Simulation summary

According to r²SCAN, Y₃Mg₃Pt₂Ga [P-62m, no. 189] has a unit cell volume of 194.7 Å³ and a number of formula units Z of 1.
According to PET-OMat-S (machine-learned potential), PbSi₇ [Amm2, no. 38] has a unit cell volume (Z = 2) of 360.8 Å³ and a volume per atom of 22.55 Å³.
At the r²SCAN level, Ta₃Nb₉Cr₄ [Pm-3m, no. 221] shows a unit cell volume (16 atoms) of 261.0 Å³.
According to r²SCAN, Y3Mg3CuAgGa [P-6] has a unit cell volume of 202.3 Å³ and a number of atoms in the cell of 9.
According to GGA-PBE, MnP-type CrP [Pnma] has a unit cell volume (8 atoms) of 97.02 Å³ and a volume per atom of 12.13 Å³.
According to r²SCAN, Sr₆TeS₄Se [C2/m, no. 12] has a unit cell volume of 716.1 Å³ and a number of formula units Z of 2.
At the r²SCAN level, Ru₇In₃ [C2/m, no. 12] shows a unit cell volume of 308.8 Å³ and a number of atoms in the cell of 20.
At the BEEF-vdW level, CaAs₂N₄ [Cc, no. 9] shows a unit cell volume of 402.8 Å³, a number of atoms in the cell of 28 and a volume per atom of 14.38 Å³.
According to r2SCAN+rVV10, C₁₈H₁₄N₄ [P-1, no. 2] has a unit cell volume (Z = 2) of 647.3 Å³ and a volume per atom of 8.990 Å³.
According to GGA-PBEsol, PtZnSeTe [P4/mmm] has a unit cell volume (Z = 1) of 79.26 Å³.
According to optB88-vdW, ReB₄ (rhenium tetraboride) [P6₃/mmc, no. 194] has a unit cell volume of 81.30 Å³ and a number of atoms in the cell of 10.
At the r²SCAN level, Cu₂InAlTe₄ [I-4, no. 82] shows a unit cell volume of 461.3 Å³, a number of formula units Z of 2 and a volume per atom of 28.83 Å³.
At the AM05 level, hexagonal magnesium diboride shows a unit cell volume of 28.41 Å³ and a number of atoms in the cell of 3.
According to HSE, Sr12BiTa7O32 [P1] has a unit cell volume of 810.2 Å³ and a number of formula units Z of 1.
At the HSEsol level, PdRhNi₂AsP [P4mm, no. 99] shows a unit cell volume of 74.11 Å³ and a number of formula units Z of 1.
According to r2SCAN+U, Ba₂CoMnO₆ [C2/m, no. 12] has a unit cell volume (Z = 4) of 513.6 Å³ and a volume per atom of 12.84 Å³.
At the r2SCAN+rVV10 level, Zr₆PdAl [Pm-3, no. 200] shows a unit cell volume of 164.1 Å³ and a number of atoms in the cell of 8.
At the LDA level, TiNbW₂S₄Se₄ [P-6m2, no. 187] shows a unit cell volume of 223.8 Å³, a number of atoms in the cell of 12 and a volume per atom of 18.65 Å³.
According to optB88-vdW, LaPt4Ag [F-43m] has a unit cell volume of 455.0 Å³ and a number of atoms in the cell of 24.
At the r²SCAN level, LaNi₂Al₃ [P6/mmm, no. 191] shows a unit cell volume of 101.0 Å³ and a number of formula units Z of 1.
According to r²SCAN, AlTaO₄ (aluminum orthotantalate) [P4₂/n, no. 86] has a unit cell volume (Z = 8) of 613.9 Å³ and a volume per atom of 12.79 Å³.
According to r²SCAN, antiperovskite Y₃TlC [Pm-3m, no. 221] has a unit cell volume (Z = 1) of 118.4 Å³ and a volume per atom of 23.68 Å³.
At the r²SCAN level, half-Heusler ErPdSb shows a unit cell volume of 276.8 Å³ and a number of atoms in the cell of 12.
At the r2SCAN+rVV10 level, TlCuF₃ [I4/mcm, no. 140] shows a unit cell volume (Z = 4) of 279.8 Å³.
According to r2SCAN+rVV10, Tl5LaBr8 [I-4] has a unit cell volume (28 atoms) of 901.3 Å³.
According to r²SCAN, MoRu₂Ni₂ [I4mm, no. 107] has a unit cell volume of 127.4 Å³ and a number of formula units Z of 2.
According to r²SCAN, La₂Al₂I [P6₃/mmc, no. 194] has a unit cell volume of 298.2 Å³ and a number of atoms in the cell of 10.
At the r²SCAN level, SrLa₂ZrO₆ [R-3, no. 148] shows a unit cell volume (hexagonal axes) of 482.0 Å³ and a number of formula units Z of 3.
At the HSE level, ZrNb₂N [P4/nmm, no. 129] shows a unit cell volume (8 atoms) of 121.8 Å³.
At the r2SCAN-L level, NbTaGe [I4/mmm, no. 139] shows a unit cell volume (Z = 4) of 209.7 Å³ and a volume per atom of 17.48 Å³.
According to PET-OMat-S (machine-learned potential), Ru₂GeSi [P2₁, no. 4] has a unit cell volume of 111.6 Å³ and a number of formula units Z of 2.
According to PET-OMat-S (machine-learned potential), Pt2PdNiGe4 [Pm] has a unit cell volume (8 atoms) of 128.3 Å³.